Calculated properties

compound & symmetry & case & theory & result \\
\hline
Hf2TaPt9 & P4/mmm & Mo substituting for Hf, 1 in 4 & r²SCAN & energy of substitution 3.5 eV \\
C26H28O2S4 & P-1 & - & r²SCAN+rVV10 shifted to the HSE06 gap & theoretical excess of the optical onset over the energy gap 0.00 eV; 589 nm absorption coefficient due to k-conserving transitions 0.00 per μm; photovoltaic efficiency limit of a 0.5 μm film from direct optical transitions 24.1 % \\
copper thiophosphate & P-43m & - & GGA-PBEsol & G_VRH 33.65 GPa; VRH Young's modulus 90.34 GPa; elastic stiffness constant C11 122.3 GPa; elastic stiffness constant C12 82.08 GPa; elastic stiffness constant C44 47.47 GPa; Poisson's ratio νH in the Hill approximation 0.342 \\
Al3CoRu2(101) slab & P4/mmm & 8.4 Å thick layer & HISS & theoretical band-gap energy 0.0 eV \\
zirconium silicate & I4_1/amd & nearest-neighbor H_i–F_O pair & HSE06 & pairing energy (F_O^+1 + H_i^+1 → (F_O-H_i)^+2, energy cost of separating the pair) -0.23 eV; pairing energy (F_O^+1 + H_i^-1 → (F_O-H_i)^0, energy cost of separating the pair) 1.29 eV; pairing energy (F_O^0 + H_i^-1 → (F_O-H_i)^-1, energy cost of separating the pair) 1.07 eV \\
Cu2RuHf3 & P4/mmm & - & r²SCAN & total magnetic moment per atom 0.0 μ_B/atom \\
CoCd2Br6 & P-31m & - & r²SCAN+U+rVV10 & zz component of the Cd electric-field-gradient tensor in its principal axis system 1.32 ×10²¹ V/m²; EFG asymmetry parameter η at the Cd site 0.00; zz component of the Co electric-field-gradient tensor in its principal axis system 8.30 ×10²¹ V/m²; EFG asymmetry parameter η at the Co site 0.00; Co NQCC (absolute value) 84.3 MHz; highest pure quadrupole resonance frequency of cobalt 18.1 MHz \\
AlPtCe & Pnma & - & r²SCAN & Bader partial charge averaged over Ce sites 1.42 e; Bader partial charge averaged over Pt sites -2.77 e; Bader partial charge averaged over Al sites 1.35 e \\
Sr2ZnSbN & P21/m & - & HSE06 & ε∞ 7.69; index of refraction (n) 2.77; Δn 0.480; normal-incidence reflectivity from ε∞ 0.221; clamped-ion polarisability 20.3 Å³ per formula unit \\
A15 AlV3(100) slab & - & top layer V, then V2Al & r²SCAN & WF 3.7 eV \\
LaCa2N & P4/nmm & - & r²SCAN+rVV10 & density ρ 3.35 g/cm³ \\
CdRaF4 & Cmc2_1 & - & r²SCAN & VB1–VB2 splitting 0.00 eV \\